{"compound": "tantalum monoarsenide", "space_group": "P6₃/mmc, hexagonal", "method": "r2SCAN+D3(BJ)-ATM", "cell volume (Z = 2) [Å³]": 68.47}
{"compound": "AlGa₂N₃", "space_group": "P3m1, trigonal", "method": "PET-OMat-S (machine-learned potential)", "cell volume (6 atoms) [Å³]": 68.27}
{"compound": "CuAu-ordered CuGaS2", "space_group": "P-4m2", "method": "WC", "cell volume (Z = 1) [Å³]": 74.22}
{"compound": "Ba₂Bi₂O₂Se₃", "space_group": "C2/m, monoclinic", "method": "MACE-MPA-0 (machine-learned potential)", "cell volume [Å³]": 498.2, "number of formula units Z": 2}
{"compound": "AuCuFe₂Bi₂", "space_group": "P4̄m2, tetragonal", "method": "MACE-MPA-0 (machine-learned potential)", "remark": "doubtful: it relaxed to a cell whose proportions differ from the given one's by over 8%", "cell volume [Å³]": 113.3, "number of formula units Z": 1}
{"compound": "ordered Zn₀.₂₅Hg₀.₇₅S", "space_group": "Amm2, orthorhombic", "method": "Stillinger-Weber (force field)", "cell volume (16 atoms) [Å³]": 413.6}
{"compound": "TiRuSi", "space_group": "P6̄2m, hexagonal", "method": "PET-OMat-S (machine-learned potential)", "cell volume [Å³]": 129.4, "number of formula units Z": 3, "volume per atom [Å³]": 14.38}
{"compound": "Sc₂InAl₃Sb₆", "space_group": "Pm, monoclinic", "method": "PET-OMat-S (machine-learned potential)", "cell volume (12 atoms) [Å³]": 311.1}
{"compound": "CaRhIn₂", "space_group": "Cmcm, orthorhombic", "method": "r2SCAN", "cell volume (16 atoms) [Å³]": 356.7}
{"compound": "AuNaTe₄", "space_group": "P2/c, monoclinic", "method": "r2SCAN", "cell volume [Å³]": 401.4, "number of atoms in the cell": 12}
{"compound": "DyCuAs₂", "space_group": "P4/nmm, tetragonal", "method": "LDA+U", "cell volume (8 atoms) [Å³]": 139.5}
{"compound": "GeSi₂O₆", "space_group": "P2₁, monoclinic", "method": "r2SCAN", "cell volume [Å³]": 519.8, "number of formula units Z": 4}
{"compound": "fluorite-type PtSn₂", "method": "PBEsol", "cell volume [Å³]": 280.2, "number of atoms in the cell": 12, "volume per atom [Å³]": 23.35}
{"compound": "Sr4CoN3", "space_group": "Cmmm", "method": "r2SCAN", "cell volume [Å³]": 692.8, "number of atoms in the cell": 32}
{"compound": "BaMg₂(BO₃)₂", "space_group": "P1̄, triclinic", "method": "r2SCAN", "cell volume [Å³]": 150.6, "number of atoms in the cell": 11}
{"compound": "Rh₅Pb₃", "space_group": "Cmmm, orthorhombic", "method": "PET-OMat-S (machine-learned potential)", "cell volume [Å³]": 283.3, "number of formula units Z": 2}